Computed values

We ran r2SCAN shifted to the HSE06 gap on Sr2Ag(PO4)2 [C2/m] and found that its long-wavelength refractive index is 1.83, its high-frequency dielectric constant ε∞ is 3.33, its real part of the complex refractive index at 589 nm is 2.21, its optical anisotropy Δn in the long-wavelength limit is 0.385, its birefringence (λ = 589 nm) is 1.207 and its photon energy hν at the 1 per micron onset of direct absorption is 2.32 eV.

We ran r2SCAN+rVV10 on BaAgAs [P63/mmc, hexagonal] (at 300 K) and found that its median mean free path (MFP) of heat-conducting phonons is 29 nm, its median group velocity vg of the heat carriers is 2.0 km s⁻¹ and its median relaxation time of heat-carrying phonons is 14 ps.

When CsCrAs2O7 [P21/c, monoclinic] is calculated with r2SCAN+U shifted to the HSE06 gap, the long-wavelength refractive index is 1.76, the high-frequency dielectric constant ε∞ is 3.09, the real part of the complex refractive index at 589 nm is 1.78, the optical anisotropy Δn in the long-wavelength limit is 0.027, the birefringence (λ = 589 nm) is 0.029 and the Abbe value is 42.

When a (001)-oriented Rb2CoF4 surface [I4/mmm, tetragonal] (outermost layer RbF, subsurface CoF2) is calculated with r2SCAN+U, the E_surf is 0.17 J/m^2.

We ran r2SCAN on ScNiSn [P-62m, hexagonal] and found that its DOS(EF) is 0.29 per eV per atom.

When GeSb2Te4(0001) [R-3m] with an InAs(111)A [F-43m] overlayer is calculated with r2SCAN+rVV10, the work of separation is 0.400 J/m^2 and the shortest distance across the interface is 3.17 Å.

When V6CoPd [Pm-3] is calculated with r2SCAN, the modulus of rigidity is 101 GPa, the modulus of elasticity in tension is 261 GPa, the transverse contraction ratio is 0.29, the density is 7.51 g/cm³, the hydrostatic bulk modulus is 211 GPa and the universal elastic anisotropy (AU) is 0.34.

When Al5NPAs3 [Cm, monoclinic] is calculated with HSE06, the E_form is -0.66 eV/atom.

We ran PBEsol on Zr2GaC [R-3m] and found that its volume is 16.5 Å³/atom.

We ran r2SCAN on HoPd2Si2 [I4/mmm, tetragonal] and found that its (ρλ)_max (worst transport axis) is 14.5 ×10⁻¹⁶ Ω m².

When Rb3K2InI6 [C2/m] is calculated with r2SCAN+rVV10, the Vzz(K) is 0.22 ×10²¹ V/m², the K quadrupolar asymmetry parameter ηQ is 0.14, the magnitude of e²qQ/h at the K site is 0.326 MHz, the highest pure quadrupole resonance frequency of potassium is 0.164 MHz, the Vzz(In) is 0.42 ×10²¹ V/m² and the In quadrupolar asymmetry parameter ηQ is 0.10.

We ran r2SCAN+rVV10 on a (100)-oriented Si2(CN2)N2 surface [Pba2, orthorhombic] and found that its E_surf is 1.57 J/m^2.

When a Cl-on-N substitution (ClN) in glassy Si42.86N57.14 is calculated with HSE06 (remark: this method failed its lab check in oxides; a learned potential made the glass), the standard deviation over sites of the +2/+1 transition level above the valence band edge is 0.47 eV, the standard deviation over sites of the +1/0 transition level above the valence band edge is 0.67 eV and the standard deviation over sites of the +2/0 transition level above the valence band edge is 0.42 eV.

We ran r2SCAN on a Se monovacancy (VSe) in zinc-blende ZnSe and found that its metastable double donor level (1+/2+) above Ev is 1.50 eV and its metastable donor level (0/1+) above Ev is 0.59 eV.

We ran PBE0 on Fe2Mo3O8 [P63mc, hexagonal] and found that its E_form is -1.87 eV/atom.

When glassy 77.3SiO2–13.6Y2O3–9.1SrO (mol%) is calculated with r2SCAN+rVV10 (remark: a learned potential made the glass), the density is 3.25 g/cm³.

When La8Ge5As [I-4, tetragonal] is calculated with r2SCAN, the minimum lanthanum–germanium bond distance d_min is 3.06 Å and the minimum lanthanum–arsenic bond distance d_min is 3.08 Å.

We ran r2SCAN+rVV10 on Ba2InSbO [P21/m] and found that its RMS atomic displacement (Ba, a axis, 298 K) is 0.120 Å, its b-axis RMS displacement of Ba at 298 K is 0.104 Å, its square root of the c-axis mean-square displacement (MSD) of Ba at 298 K is 0.116 Å, its RMS atomic displacement (In, a axis, 298 K) is 0.113 Å, its b-axis RMS displacement of In at 298 K is 0.113 Å and its square root of the c-axis mean-square displacement (MSD) of In at 298 K is 0.116 Å.

We ran r2SCAN+rVV10 on P6/mmm YSi2(10-10) on P63/mmc Co(10-10) and found that its work of separation is 3.45 J/m^2, its shortest distance across the interface is 2.24 Å and its ΔΦ (YSi2 relative to Co) is -0.20 eV.

We ran r2SCAN on MoPd [Pmma, orthorhombic] and found that its E_form is 0.01 eV/atom.

When Ti2Fe3Si4 [Cmce, orthorhombic] is calculated with r2SCAN, the volume is 12.6 Å³/atom.

We ran WC on LiIrS2 [P-3m1, trigonal] (remark: doubtful) and found that its electron band mass is 0.42 m₀.

We ran r2SCAN on YCCl [C2/m] and found that its lowest plasma energy Ep over electric-field directions is 0.27 eV, its Ep,mid/Ep,max of the three principal plasma energies is 0.73, its α_sol (flat surface) is 52 %, its visible light transmission (VLT) at 200 nm film thickness is 50 %, its plasmonic quality factor −ε1/ε2 at 555 nm is 0.00 and its 555 nm reflectivity is 36 %.

When Ba3SrSn4O12 [Pmmm, orthorhombic] is calculated with r2SCAN, the number of electrons in occupied 5p states per Ba atom is 5.9, the DOS-weighted average of E − E_VBM over occupied Ba 5p states is -10.32 eV, the number of electrons in occupied 5s states per Sn atom is 0.6, the DOS-weighted average of E − E_VBM over occupied Sn 5s states is -6.74 eV, the number of electrons in occupied 5p states per Sn atom is 0.9 and the DOS-weighted average of E − E_VBM over occupied Sn 5p states is -3.92 eV.

We ran r2SCAN+rVV10 shifted to the HSE06 gap on CsNdGeI6 [P312] and found that its ordinary index no at 589 nm (E ⊥ c) is 2.24 and its RI at 589 nm (along c) is 2.16.

When NbIrZn [P-62m, hexagonal] is calculated with r2SCAN, the DOS(EF) is 0.75 per eV per atom.

When p-type carriers in luzonite-type In0.25Ga0.75As is calculated with r2SCAN with spin–orbit coupling (remark: The undoped crystal's own electrons and holes change the coefficient by 10 μV/K or more up to 10¹⁸ per cm³ at 600 K and up to 10¹⁹ at 900 K, and the second set's often at heavier doping and lower temperature too. Those values hang on the gap, and on giving electrons and holes the same relaxation time. r2SCAN usually makes a gap too narrow. HSE06 gives these bands a gap of 0.89 eV), the Seebeck coefficient (1e+18 cm⁻³ doping, 600 K) is 545 μV K⁻¹, the Seebeck coefficient (1e+19 cm⁻³ doping, 600 K) is 362 μV K⁻¹, the Seebeck coefficient (1e+20 cm⁻³ doping, 600 K) is 186 μV K⁻¹ and the Seebeck coefficient (1e+21 cm⁻³ doping, 600 K) is 76 μV K⁻¹.

We ran r2SCAN+rVV10 on a (310)-oriented CsTl3Br4 surface [Pm-3m, cubic] and found that its E_surf is 0.18 J/m^2.

When K3SiF7 [P4/mbm] is calculated with r2SCAN, the E_hull is 0.0 meV/atom, the energy of cohesion is 4.54 eV/atom and the density is 2.88 g/cm³.

When Ag2OsBr6 [R-3] is calculated with r2SCAN+rVV10, the electron band mass is 4.40 m₀.

When BiGa2Ge4SbTe12 [P1] is calculated with HSE06, the theoretical bandgap energy is 0.87 eV.

We ran r2SCAN+rVV10 with HSE06 band edges on a Sb antisite on the Al site (SbAl) in ordered In0.75Al0.25Sb [I-42m, tetragonal] (in the growth that favours it most) and found that its formation energy in the +2 charge state with the Fermi level at the valence band maximum is 0.52 eV, its formation energy in the +1 charge state with the Fermi level at the valence band maximum is 0.85 eV, its formation energy in the 0 charge state with the Fermi level at the valence band maximum is 1.52 eV, its formation energy in the -1 charge state with the Fermi level at the valence band maximum is 2.80 eV and its formation energy in the -2 charge state with the Fermi level at the valence band maximum is 4.10 eV.